Simulation summary

Task: estimate the r²SCAN result for tetragonal YTa4C4 (I4/m).
Answer: calculated bandgap 0.00 eV

Q: What does r²SCAN give for orthorhombic PuPt (Cmcm)?
A: The DOS(E_F) (with SOC) is 1.10 per eV per atom.

Q: What does GGA-PBEsol give for tetragonal Mn5Pt3 (P4/mmm) (remark: doubtful)?
A: The N(E) within ~0.2 eV of E_F is 0.969 states/eV per atom, the DOS spin polarization near E_F is -22.53 % and the max. atomic spin moment m_s is 3.149 μB.

Q: What does r²SCAN+U give for cubic LiTl2MoF6 (Fm-3m)?
A: The size of the spin moment per molybdenum atom with spin-orbit interaction included is 1.75 μB and the total spin moment (SOC included) is 3.00 μB per formula unit.

Task: estimate the r²SCAN+SOC result for electrons in PdSb2 (Pa-3) (remark: The undoped crystal's own electrons and holes change the coefficient by 10 μV/K or more up to 10²¹ per cm³ at 300 K, up to 10²¹ at 600 K and up to 10²¹ at 900 K, and the second set's often at heavier doping and lower temperature too. Those values, of which some even have their sign reversed, hang on the overlap, and on giving electrons and holes the same relaxation time. HSE06 gives these bands no gap).
Answer: Seebeck coefficient at 300 K and a carrier concentration of 1e+18 cm⁻³ 21 uV/K, Seebeck coefficient at 300 K and a carrier concentration of 1e+19 cm⁻³ 21 uV/K, Seebeck coefficient at 300 K and a carrier concentration of 1e+20 cm⁻³ 21 uV/K and Seebeck coefficient at 300 K and a carrier concentration of 1e+21 cm⁻³ 8 uV/K

Task: estimate the r²SCAN+U result for rhombohedral CsIn2NpBr6 (R3).
Answer: average Bader volume of Cs 40.4 Å³, average Bader volume of In 33.6 Å³, average Bader volume of Np 22.8 Å³ and average Bader volume of Br 43.4 Å³

Task: estimate the BLYP result for orthorhombic La2NiZnSi2 (Pmm2) (cell parameters taken from Y2NiZnSi2).
Answer: N(E) within ~0.2 eV of E_F 0.650 states/eV per atom

Task: estimate the r²SCAN result for the S 2p level in monoclinic AgCdInS3 (Cm) (reference: 2H-TaS2, in space group 194).
Answer: E_B measured from E_VBM 161.47 eV, chemical shift of the core level 0.66 eV, core-level shift in the initial-state approximation 0.18 eV and final-state screening contribution to the chemical shift 0.48 eV